| Formula | Symmetry | Method | Result | observed |
|---|---|---|---|---|
| BaO | F4̄3m, No. 216 | r²SCAN | shear modulus 9 GPa; Young's modulus 25 GPa | BaO (Fm-3m): shear modulus 36.7 GPa |
| ordered CaPd₂Ga₀.₅Al₁.₅ | P4̄m2, No. 115 | r²SCAN | shear modulus 19.9 GPa; Young's modulus 55.7 GPa; Poisson ratio 0.40; density 5.77 g/cm³; hydrostatic bulk modulus 93.4 GPa; universal anisotropy index 1.4 | - |